First-principles data

When Ca2Mg2(CN2)N2 (Pnma) is calculated with HSE06 hybrid DFT, the volume is 14 Å³ per atom.

When the PbSnO3/BaTiO3 interface on a (001) PrScO3 substrate is calculated with a dielectric-dependent hybrid + spin-orbit coupling (remark: this method failed a lab check: barrier for electrons), the electron barrier from the first layer into the second is -0.201 eV.

We ran r2SCAN meta-GGA on CuGaSeS (Cc) and found that its electron density of states mass is 0.13 m_e, its effective density of conduction states at 300 K is 1.2e+18 per cm³, its distance to the next conduction band is 1.21 eV, its hole mass is 0.64 m_e, its hole density of states mass is 0.80 m_e and its effective density of valence states at 300 K is 1.8e+19 per cm³.

We ran r2SCAN+rVV10 with HSE06 band edges on an O dopant on a S site (O_S) in AuPS4 (P-1) (Wyckoff 2i, at 0.19 0.77 0.48 in direct coordinates) and found that its transition level above valence band (0/-1) is 1.85 eV and its transition level below conduction band (0/-1) is 0.02 eV.

When Au4ZnIn (Imma) is calculated with r2SCAN meta-GGA, the interband ε2 (0.5 eV) is 82, the interband ε2 (0.75 eV) is 40, the interband ε2 (1 eV) is 28, the interband ε2 (1.25 eV) is 26, the interband ε2 (1.5 eV) is 22 and the interband ε2 (2 eV) is 8.2.

We ran r2SCAN meta-GGA on MnFe3Co4 (P4/mmm) and found that its permittivity at 633 nm (ε1) is 0.93 and its permittivity at 633 nm (ε2) is 23.

When a Ti4O5(101) contact on B6P(10-11) is calculated with r2SCAN+rVV10 with HSE06 band edges (remark: this method failed a lab check: a barrier's change between two metals on one substrate), the electron barrier is 1.66 eV and the hole barrier is 1.54 eV.

When SrTiO3(110) with a SiC(110) (F-43m) overlayer is calculated with r2SCAN+rVV10 with HSE06 band edges, the valence offset (film less substrate) is 2.31 eV and the conduction offset (film less substrate) is 1.20 eV.